First-principles data

compound & symmetry & case & theory & remark & result \\
\hline
Ga3Sn4 & C2/m, monoclinic & - & DFT-r2SCAN & - & 4s-projected local density of states at the Fermi level per eV per gallium atom 0.073; 4p-projected local density of states at the Fermi level per eV per gallium atom 0.29; 5s-projected local density of states at the Fermi level per eV per tin atom 0.058; 5p-projected local density of states at the Fermi level per eV per tin atom 0.44 \\
Ta2IrB2 & P4/mbm & - & DFT-r2SCAN & - & elastic stiffness constant C11 581 GPa; elastic stiffness constant C12 145 GPa; elastic stiffness constant C13 242 GPa; elastic stiffness constant C33 415 GPa; elastic stiffness constant C44 182 GPa; elastic stiffness constant C66 213 GPa \\
ordered Sc1.5Ga0.5N & P6_3/mmc, hexagonal & - & r2SCAN+rVV10 & - & enthalpy of formation -1.69 eV/atom \\
ordered In0.5Ga0.5P & P3m1, trigonal & - & DFT-r2SCAN & - & cell volume per atom 22.9 Å³/atom \\
C26H22CuN8O12 & P-1 & - & DFT-HSE06 & - & highest Cu on-site moment magnitude within atom-centered spheres 0.73 μ_B \\
NaMgF3 (010) grown on Bi2TeO5 (100) & - & - & r2SCAN+rVV10 & - & work of separation per unit area 0.805 J m⁻²; smallest cross-interface atomic separation 2.12 angstrom; interfacial dipole shift 0.426 eV \\
GaAlB2P4 & Amm2, orthorhombic & (001)-plane biaxial strain: -2% & PET-MAD-S 1.6 (machine-learned potential) & - & lowest zone-center optical phonon frequency (negative if imaginary) 117.6 cm⁻¹ \\
WAs2 & P6422 & - & DFT (LDA) & - & lowest zone-center optical phonon frequency (negative if imaginary) -87.36 cm⁻¹ \\
MgGe2 & R-3m & - & DFT-r2SCAN & - & absolute value of eQV_zz/h at the germanium nucleus 16.6 MHz; highest Ge NQR frequency 2.77 MHz \\
ordered Ba0.5Sr1.5Sn & Pmc2_1, orthorhombic & T = 600 K & DFT-r2SCAN & - & wavenumber below which modes carry 50% of the heat in a polycrystal with 100 nm grains 33 cm⁻¹; wavenumber below which modes carry 90% of the heat in a polycrystal with 100 nm grains 86 cm⁻¹ \\
chalcopyrite BeGeAs2 & - & valence-band holes & HSE06 + SOC & - & thermoelectric power (TEP) at 900 K with doping of 1e+18 per cubic centimetre 605 μV K⁻¹; thermoelectric power (TEP) at 900 K with doping of 1e+19 per cubic centimetre 410 μV K⁻¹; thermoelectric power (TEP) at 900 K with doping of 1e+20 per cubic centimetre 226 μV K⁻¹; thermoelectric power (TEP) at 900 K with doping of 1e+21 per cubic centimetre 92 μV K⁻¹ \\
BiScO3–KNbO3 heterointerface, (001) orientation, at the in-plane lattice constant of BiScO3 & - & - & a dielectric-dependent hybrid + SOC & this method failed a lab check: barrier for electrons & conduction band step from the first layer to the second layer -1.128 eV \\
Ca3PdPt8 & R3m, rhombohedral & - & DFT-r2SCAN & - & density of states at the Fermi level with spin-orbit coupling 0.39 per eV per atom \\
GeSbP & Pm, monoclinic & T = 600 K & r2SCAN+rVV10 & - & 3rd-order/2nd-order force ratio in percent for thermal displacements with classical statistics 24; percent of heat-carrying phonon scattering due to four-phonon processes 19; Wigner coherence term as a percentage of total κ_L 1 \\
calcium dihydrogen diphosphate (CaH2P2O7) & C2/c, monoclinic & T = 300 K & DFT-r2SCAN & - & κ-weighted median phonon group velocity for transport along the least conductive direction 2.0 km/s; κ-weighted median phonon lifetime for transport along the least conductive direction 9.0 ps \\
Sn2TeSe6 & C2/m & Al on Sn's site & r2SCAN+rVV10 with HSE06 band edges & - & (0/-1) acceptor level above the valence band 0.01 eV; (0/-1) acceptor level below the conduction band 0.58 eV \\